First-principles data

With vdW-DF2, we obtain for cyanospinel mercuric potassium cyanide a cell volume V of 2196 Å³ and a number of atoms in the cell of 88.
Calculations on zinc tin nitride (R3m, #160) with PBEsol yield a unit cell volume (hexagonal axes, Z = 3) of 162.0 Å³.
With MACE-MPA-0 (machine-learned potential), we obtain for ordered Mg0.25Cd0.25Hg0.25Zn0.25O (Cm, #8) a cell volume V (16 atoms) of 235.9 Å³.
Calculations on Hg3Mg2SSe4 (Cm, #8) with WC yield a volume of the unit cell of 542.8 Å³ and a number of formula units Z of 2.
Calculations on InGa5As6 (P31m) with MACE-MPA-0 (machine-learned potential) yield a volume of the conventional unit cell of 296.7 Å³, a number of atoms in the cell of 12 and a volume per atom of 24.73 Å³.
Calculations on Cr2Te2ClI (Pmm2, #25) with r2SCAN+rVV10 yield a cell volume V of 164.1 Å³ and a number of formula units Z of 1.
With PET-OMAD-S+D3(BJ) (machine-learned potential), we obtain for C5H5FIN (P21/m, #11) a unit cell volume of 336.7 Å³ and a number of formula units Z of 2.
With r2SCAN, we obtain for MgFePdPt (Pmm2) a unit cell volume of 235.7 Å³ and a number of formula units Z of 4.